Computed values

SnSc2N in P6_3/mmc, (11-20) surface, d_slab = 6.5 Å; GGA-PBEsol; work function: 3.1 eV